cubic Ni (Fm-3m, #225) / PW91 / unit cell volume 43.08 Å³ / number of atoms in the cell 4
hexagonal AlHfC2 (P-6m2, #187) / PBEsol / cell volume V 52.51 Å³ / number of atoms in the cell 4
WO3 (P21/c) / WC / cell volume (16 atoms) 214.9 Å³ / volume per atom 13.43 Å³
cubic Te (Pm-3m, #221) / PBEsol / conventional cell volume 31.29 Å³ / number of atoms in the cell 1 / volume per atom 31.29 Å³
orthorhombic Ag2HgPbSe2Te2 (Fmm2, #42) / LDA / volume of the unit cell (Z = 4) 958.8 Å³
K3CrF7 (P4/mbm) / SevenNet-l3i5 (machine-learned potential) / conventional cell volume (22 atoms) 364.4 Å³ / volume per atom 16.56 Å³
tetragonal Zn5GaSn (P4/mmm, #123) / PET-OMAD-S (machine-learned potential) / conventional cell volume (Z = 1) 122.1 Å³ / volume per atom 17.45 Å³
tetragonal Hf4NbSn3 (I4/mcm, #140) / r²SCAN / unit cell volume 677.8 Å³ / number of formula units Z 4